When ScWO4 (space group Cmmm) is calculated with Boltzmann equation in r²SCAN+U, the coherence fraction κ_C/κ_L at room temperature (r2SCAN+U, BTE) is 1.63 % and the average frequency-normalised phonon broadening at room temperature at the r2SCAN+U level is 1.6 %.
When MnZrO₃ (space group R3c) is calculated with Boltzmann equation in r²SCAN+U, the coherence fraction κ_C/κ_L at room temperature (r2SCAN+U, BTE) is 6.18 % and the average frequency-normalised phonon broadening at room temperature at the r2SCAN+U level is 2.6 %.
When Zn₂NiSeO₆ (space group C2/c) is calculated with Boltzmann equation in r²SCAN+U, the coherence fraction κ_C/κ_L at room temperature (r2SCAN+U, BTE) is 3.00 % and the average phonon linewidth-to-frequency ratio at room temperature from the Boltzmann transport equation with r2SCAN+U is 1.61 %.